With r2SCAN, we obtain for BaIr4Sn6 (I-42m) a resistivity times mean free path along worst axis of 99.5 ×10⁻¹⁶ Ω m².
Calculations on La4MgIn3 (I4/mmm) with r2SCAN yield a resistivity times mean free path along worst axis of 29.0 ×10⁻¹⁶ Ω m².
Calculations on YCo3Si7 (R-3c) with r2SCAN yield a resistivity times mean free path along worst axis of 94.6 ×10⁻¹⁶ Ω m².
Calculations on Pd2CuGa8 (C2/m) with r2SCAN yield a resistivity times mean free path along worst axis of 24.7 ×10⁻¹⁶ Ω m².
Calculations on Sr2Ca5Sn3N2 (Cmmm) with r2SCAN yield a resistivity times mean free path along worst axis of 551 ×10⁻¹⁶ Ω m².
With r2SCAN, we obtain for Ba5Au2Ga (I4/mcm) a resistivity times mean free path along worst axis of 58.2 ×10⁻¹⁶ Ω m² and a spin polarisation of current of -10 %.
Calculations on Mg12Pd5Ga2 (C2/m) with r2SCAN yield a resistivity times mean free path along worst axis of 21.7 ×10⁻¹⁶ Ω m².
Calculations on La4IrCu (P21/m) with r2SCAN yield a resistivity times mean free path along worst axis of 26.8 ×10⁻¹⁶ Ω m².
Calculations on ThAs2 (P4/nmm) with r2SCAN yield a resistivity times mean free path along worst axis of 34.0 ×10⁻¹⁶ Ω m².
With r2SCAN, we obtain for Ta3Nb4V (P4/mmm) a resistivity times mean free path along worst axis of 10.1 ×10⁻¹⁶ Ω m².
With r2SCAN, we obtain for La2IrS5 (Pbam) a resistivity times mean free path along worst axis of 67.7 ×10⁻¹⁶ Ω m² and a spin polarisation of current of -30 %.
With r2SCAN, we obtain for Sr2Rh3Zn (R-3m) a resistivity times mean free path along worst axis of 51.0 ×10⁻¹⁶ Ω m².
With r2SCAN, we obtain for La5Cu2Zn5 (C2/m) a resistivity times mean free path along worst axis of 26.1 ×10⁻¹⁶ Ω m².
With r2SCAN+rVV10, we obtain for SbTe2Se6 (C2/m) a resistivity times mean free path along worst axis of 78.9 ×10⁻¹⁶ Ω m².
Calculations on Ni2S (Cmc21) with r2SCAN yield a resistivity times mean free path along worst axis of 23.1 ×10⁻¹⁶ Ω m².
With r2SCAN+rVV10, we obtain for La4Sb2AsTe (P2/m) a resistivity times mean free path along worst axis of 35.6 ×10⁻¹⁶ Ω m².